Task: estimate the r²SCAN+rVV10 result for Ba4SbS2 (space group Cmcm).
Answer: single-crystal elastic constant C44 11.5 GPa, single-crystal elastic constant C55 20.6 GPa and single-crystal elastic constant C66 28.9 GPa

Task: estimate the r²SCAN+rVV10 result for SbAsTe3 (space group #12).
Answer: single-crystal elastic constant C11 40.0 GPa, single-crystal elastic constant C12 6.5 GPa, single-crystal elastic constant C13 8.6 GPa, single-crystal elastic constant C22 81.4 GPa, single-crystal elastic constant C23 24.3 GPa and single-crystal elastic constant C33 40.0 GPa